DFT results

Q: What does DFT (r2SCAN) give for Cu5RhMoTa (space group Cm, No. 8) (2/2 SL)?
A: The average nearest-neighbor distance around Mo (CN = 12) is 2.657 Å and the average nearest-neighbor distance around Ta (CN = 12) is 2.668 Å.